Formula  Space group  System  Theory  Remark  Result
Fe6IrGa  R-3m  -  r2SCAN meta-GGA  -  B_0 180 GPa
RhInGa  Pnma, no. 62  -  r2SCAN meta-GGA  -  interband ε_2 averaged over 800–2500 nm 21
BaB2Se4  Cc  Se vacancy, site 4a at 0.1 0.22 0.53, in the growth that favours it most  r²SCAN+rVV10 with HSE06 band edges  -  ΔE_f(q = +2) with the Fermi energy at the VBM 0.60 eV; ΔE_f(q = 0) with the Fermi energy at the VBM 3.39 eV
Ru2FeGa  Fm-3m  -  r2SCAN meta-GGA  -  number of electrons in occupied 4d states per Ru atom 7.4; occupied Ru 4d band center relative to the Fermi level -2.53 eV; number of electrons in occupied 3d states per Fe atom 6.4; occupied Fe 3d band center relative to the Fermi level -3.63 eV; number of electrons in occupied 4s states per Ga atom 1.1; occupied Ga 4s band center relative to the Fermi level -7.44 eV
Mg₃₀ZnTiO₃₂  P4/mmm, no. 123  -  HSE06 hybrid DFT  -  magnitude of the largest Ti magnetic moment within atomic spheres 1.33 μB
Pm-3m Sc3InN(100) on Fm-3m TiN(100)  -  -  r²SCAN+rVV10  -  W_sep 1.52 J m⁻²; shortest nearest-neighbour distance across the interface 2.28 Å; contact potential difference Φ(Sc₃InN) − Φ(TiN) 0.584 eV
Ni3InSnS2  R-3m  -0.75% biaxial strain in the (0001) plane  HSE06 hybrid DFT  -  DOS within ~0.2 eV of E_F 0.296 states/eV per atom; strain energy per atom 0.893 meV per atom; mean in-plane stress σ_∥ (positive = tensile) -1.176 GPa
K2Pb(SO4)2  R-3m  Bi on Pb's site, in the growth that favours it most  r²SCAN with HSE06 band edges  further charges may be stable  ΔE_f(q = +1) with the Fermi energy at the VBM -2.68 eV; ΔE_f(q = 0) with the Fermi energy at the VBM 1.49 eV; ΔE_f(q = -1) with the Fermi energy at the VBM 6.19 eV
CoVTe₂  Cmce, no. 64  -  r²SCAN+rVV10  -  maximum spin moment within an atomic sphere 1.69 μB; energy difference E_non-AM − E_AM between the most stable non-altermagnetic and altermagnetic orders -38 meV per magnetic atom
La6MgRu2  C2/m  -  r2SCAN meta-GGA  -  product of resistivity and electron mean free path along the least favourable axis 41.9 ×10⁻¹⁶ Ω m²
CsCeAgSe₃  P2₁/m, no. 11  -  r²SCAN+rVV10  -  ΔE_hull 37 meV per atom; cohesive energy of the solid 4.16 eV atom⁻¹; density ρ 5.41 g/cm^3
TiV4Mo  F-43m  -  r2SCAN meta-GGA  -  G-modulus 23.2 GPa; Young's modulus 66.8 GPa; Poisson's ratio (μ) 0.44; density ρ 6.71 g/cm^3; hydrostatic bulk modulus 194 GPa; A_U 0.11
Ba6Bi3O  Cmc21  -  r²SCAN+rVV10  -  O-site V_zz -0.63 ×10²¹ V/m²; electric field gradient asymmetry η at the oxygen nucleus 0.09; modulus of the oxygen nuclear quadrupole coupling e²Qq/h 0.388 MHz; frequency of the uppermost O NQR line 0.116 MHz
HfRu₄Zn₂Ge  P4/mmm, no. 123  -  HSE06 hybrid DFT  -  ΔH_f -0.39 eV atom⁻¹
CH₈N₄O₄Te  P1̄, no. 2  -  HSEsol  -  calculated energy gap 4.32 eV
FrAuO2  Cmcm  -  r²SCAN+rVV10  -  electron DOS effective mass 4.0 m0; electron effective density of states (Nc) at 300 K 2e+20 per cm³; energy separation to the next conduction band 0.00 eV; hole eff. mass 2.3 m0; DOS effective mass m*_DOS (holes) 5.5 m0; hole effective density of states (Nv) at 300 K 3.2e+20 per cm³